Computed values

orthorhombic CGeSi₄ [Imm2, No. 44]; LDA; cell volume (12 atoms): 195.5 Å³